First-principles data

Q: What does r2SCAN meta-GGA give for AuCSc$_{3}$ in I4/mcm?
A: The unit-cell volume is 357.0 Å³ and the number of formula units Z is 4.

Q: What does r2SCAN meta-GGA give for BaAl2O4 in Ama2?
A: The cell volume (28 atoms) is 415.7 Å³.

Q: What does r2SCAN meta-GGA give for NaNiSb$_{2}$ in P$\bar{3}$m1?
A: The volume of the conventional unit cell is 94.24 Å³, the number of atoms in the cell is 4 and the volume per atom is 23.56 Å³.

Q: What does DFT (PBE) give for CHfNTi in P4/mmm?
A: The unit cell volume (4 atoms) is 44.23 Å³ and the volume per atom is 11.06 Å³.

Task: estimate the r2SCAN meta-GGA result for Cs$_{2}$Nb$_{3}$S$_{6}$Tc$_{3}$ in Pm.
Answer: unit cell volume 344.4 Å³, number of formula units Z 1 and volume per atom 24.60 Å³

Q: What does DFT (PBEsol) give for B$_{8}$CaMg in Pmn2$_{1}$?
A: The cell volume V is 185.4 Å³ and the number of atoms in the cell is 20.

Q: What does r2SCAN+U give for Cl$_{8}$NpRb$_{2}$ in C2/m?
A: The volume of the conventional unit cell (Z = 2) is 939.6 Å³ and the volume per atom is 42.71 Å³.

Task: estimate the r2SCAN+rVV10 result for NiGe2O6 in P42/mnm.
Answer: volume of the conventional unit cell 162.5 Å³ and number of atoms in the cell 18